ordered CdS₀.₅Se₀.₅ (Cm) by Stillinger-Weber (force field) => unit-cell volume (8 atoms) 209.8 Å³, volume per atom 26.23 Å³
MoSiC₂ (P6₃mc) by r2SCAN => unit-cell volume (Z = 2) 92.97 Å³, volume per atom 11.62 Å³
CaRu₂Se₅ (Pca2₁) by r2SCAN => volume of the unit cell 655.4 Å³, number of atoms in the cell 32
Na₂SrSnS₄ (I4̄2m) by r2SCAN+rVV10 => cell volume V (16 atoms) 398.9 Å³